Computed values

Task: estimate the DFT-r2SCAN result for PdCuAg2 (F-43m).
Answer: CIE 1976 lightness 80, CIE a* 1, CIELAB b* 1 and C*ab 1

Task: estimate the DFT-r2SCAN result for BaNiN (P4/mmm).
Answer: CIE 1976 lightness 69, CIE a* -2, CIELAB b* 6 and C*ab 7

Task: estimate the DFT-r2SCAN result for Sc2AlGe2 (C2/m).
Answer: CIE 1976 lightness 77, CIE a* 0.00, CIELAB b* 1 and C*ab 1

Task: estimate the DFT-r2SCAN result for hcp Tc (P63/mmc).
Answer: CIE 1976 lightness 84, CIE a* 1, CIELAB b* 0.00 and C*ab 1

Task: estimate the DFT-r2SCAN result for CaRu2Zn2C (P4/mmm).
Answer: CIE 1976 lightness 73, CIE a* 0.00, CIELAB b* -2 and C*ab 2

Q: What does DFT-r2SCAN give for LaMg4Ga2 (P42/mnm)?
A: The CIE 1976 lightness is 84, the CIE a* is 1, the CIELAB b* is 2 and the C*ab is 3.

Q: What does DFT-r2SCAN give for Sc2Zr3TaN6 (C2/m)?
A: The CIE 1976 lightness is 94, the CIE a* is -5, the CIELAB b* is 18 and the C*ab is 19.

Q: What does DFT-r2SCAN give for SrMgPtZn2 (Imm2)?
A: The CIE 1976 lightness is 86, the CIE a* is 1, the CIELAB b* is 9 and the C*ab is 9.